Simulation summary

Q: What does r2SCAN give for Hf2ZrRu3 (P4/mmm)?
A: The absorption cross section per particle volume (C_abs/V) for a small sphere immersed in water, 400 to 700 nm is 11 μm²/μm³ and the absorption cross section per particle volume (C_abs/V) for a small sphere immersed in water, 700 to 1350 nm is 4.7 μm²/μm³.

Task: estimate the r2SCAN + spin-orbit coupling result for Cu2CdSiTe2S2 (Fmm2).
Answer: electronic band gap at the r2SCAN+SOC level 0.63 eV

Q: What does r2SCAN give for Hf2Rh3Ga (P-3m1)?
A: The ρλ along the worst axis is 14.4 ×10⁻¹⁶ Ω m².

Task: estimate the r2SCAN result for Sc3Zn9Ga2 (Immm).
Answer: heat of formation -0.34 eV atom⁻¹

Task: estimate the r2SCAN with HSE06 band edges result for a substitutional La impurity at the Ca site in two-layer pseudowollastonite (calcium metasilicate) (8f (0.09, 0.24, 0.5), growth conditions giving the lowest defect formation energy) (remark: further charges may be stable).
Answer: defect formation energy at mid-gap -0.82 eV

Task: estimate the PBEsol result for Cd7S4TeSe2 (Cm).
Answer: minimum optical phonon frequency ω_min at the Γ point (imaginary modes negative) 25.83 cm⁻¹

Q: What does SCAN0 give for Ac2SiBr2 (P-3m1)?
A: The calculated E_g is 1.68 eV.

Task: estimate the r2SCAN result for LaPdZnAl2 (Imm2).
Answer: bare plasma frequency ω_pl 4.72 eV, root-mean-square Fermi velocity 5.57 ×10⁵ m/s, ρλ 12.9 ×10⁻¹⁶ Ω m², ħω_p,min 4.20 eV, largest principal plasma frequency 5.00 eV and figure of merit ρλ along the optimal transport axis 11.3 ×10⁻¹⁶ Ω m²

Q: What does HSE06 + spin-orbit coupling give for GaAs/Zn0.875Mg0.125Se on GaAs(110) (remark: this method failed a lab check: barrier for electrons)?
A: The conduction-band offset (Zn0.875Mg0.125Se minus GaAs) is 0.075 eV.

Q: What does r2SCAN+rVV10 give for C14H8Cl4N2OS (P-1)?
A: The first-neighbor distance r(C–H) is 1.08 angstrom, the first-neighbor distance r(C–N) is 1.32 angstrom, the first-neighbor distance r(C–O) is 1.35 angstrom, the smallest carbon–carbon separation d_min is 1.38 angstrom, the first-neighbor distance r(N–S) is 1.56 angstrom and the first-neighbor distance r(C–Cl) is 1.71 angstrom.

Task: estimate the HSE06 result for RbSrRu2O8 (C2/m).
Answer: calculated band gap in one spin channel 3.99 eV

Task: estimate the r2SCAN+rVV10 with HSE06 band edges result for a substitutional F impurity at the Te site in Cu2MgSnTe4 (I-42m) (Δμ at the growth limit of lowest defect ΔH_f) (remark: further charges may be stable).
Answer: defect formation energy at mid-gap 2.31 eV